Calculated properties

ZrS₂ monolayer on a Rh(110) electrode by r2SCAN+rVV10 (remark: the sheet didn't stay whole) → unrelaxed W_sep 2.30 J m-2, monolayer–substrate separation 1.78 Å, contact work function 4.48 eV, shift of the vacuum level caused by the 2D overlayer 0.829 eV
MoSi₂N₄ monolayer on a Ca₂N electrode by r2SCAN+rVV10 → unrelaxed W_sep 0.842 J m-2, monolayer–substrate separation 2.525 Å, contact work function 3.656 eV, shift of the vacuum level caused by the 2D overlayer -0.422 eV
Sb₂Te₃ monolayer on a Pd(111) electrode by r2SCAN+rVV10 → unrelaxed W_sep 1.85 J m-2, monolayer–substrate separation 2.20 Å, contact work function 5.29 eV, shift of the vacuum level caused by the 2D overlayer -0.678 eV
MoSSe monolayer (Se side down) on an Ir(110) electrode by r2SCAN+rVV10 → unrelaxed W_sep 1.873 J m-2, monolayer–substrate separation 2.292 Å, contact work function 4.838 eV
PtTe₂ monolayer on an Ag(100) electrode by r2SCAN+rVV10 → unrelaxed W_sep 0.953 J m-2, monolayer–substrate separation 2.622 Å, contact work function 4.360 eV
InSe monolayer on a Ta(100) electrode by r2SCAN+rVV10 (remark: the sheet didn't stay whole) → unrelaxed W_sep 3.89 J m-2, monolayer–substrate separation 1.97 Å, contact work function 3.83 eV, shift of the vacuum level caused by the 2D overlayer 1.26 eV
monolayer GaSe on Ag(111) by r2SCAN+rVV10 → unrelaxed W_sep 0.503 J m-2, monolayer–substrate separation 2.87 Å, contact work function 4.54 eV, shift of the vacuum level caused by the 2D overlayer -0.595 eV
TiS₃ monolayer on a VN(100) electrode by r2SCAN+rVV10 (remark: the sheet didn't stay whole) → unrelaxed W_sep 0.917 J m-2, monolayer–substrate separation 2.78 Å, contact work function 3.80 eV, shift of the vacuum level caused by the 2D overlayer 1.06 eV